DFT results

* rock-salt LiI: PBEsol, at 300 K with vibrations, on the crystal relaxed again in that conventional cell volume 216.2 Å³, number of atoms in the cell 8
* LiAlTiO4 in P4122: r2SCAN meta-GGA cell volume V 272.7 Å³, number of atoms in the cell 28
* InGeTe in R-3m: HSEsol cell volume V (hexagonal axes) 553.1 Å³, number of atoms in the cell 18, volume per atom 30.73 Å³
* CsTaTe₃ in No. 20: r2SCAN meta-GGA cell volume 746.2 Å³, number of formula units Z 4, volume per atom 37.31 Å³
* ordered Cd₀.₆Mg₀.₄S₀.₆Se₀.₄ in No. 160: DFT (PBEsol) volume of the conventional unit cell (hexagonal axes, 30 atoms) 757.5 Å³
* α-V₂O₅ in No. 59: r2SCAN+rVV10 unit cell volume 172.6 Å³, number of atoms in the cell 14
* ordered Ge₀.₅Si₀.₅C in No. 115: r2SCAN meta-GGA volume of the unit cell (4 atoms) 44.40 Å³
* Ga3PNSb in Imm2: MACE-MPA-0 (machine-learned potential) (remark: doubtful: it relaxed to a cell whose proportions differ from the given one's by over 8%) unit cell volume (12 atoms) 236.2 Å³, volume per atom 19.68 Å³
* WB₂ in No. 166: r2SCAN meta-GGA volume of the conventional unit cell (hexagonal axes, Z = 6) 164.7 Å³
* BaCdOTe in P4/nmm: HSE06+D3 volume of the conventional unit cell (Z = 2) 197.8 Å³
* ordered PbSbO₂I₀.₅Br₀.₅ in No. 6: DFT (PBEsol) unit cell volume 229.4 Å³, number of atoms in the cell 10
* AlSb in No. 63: DFT (PBEsol) volume of the conventional unit cell (Z = 4) 183.4 Å³, volume per atom 22.92 Å³
* PtCu₂ in No. 164: PET-MAD-S 1.6 (machine-learned potential) cell volume 78.28 Å³, number of atoms in the cell 6, volume per atom 13.05 Å³
* NaPbErCl₆ in No. 163: r2SCAN+rVV10 cell volume (Z = 2) 500.0 Å³
* AgBO₂ in No. 12: DFT (PBEsol) cell volume V (16 atoms) 196.4 Å³
* chalcopyrite MgGeP₂: r2SCAN meta-GGA cell volume V (Z = 4) 351.8 Å³, volume per atom 21.99 Å³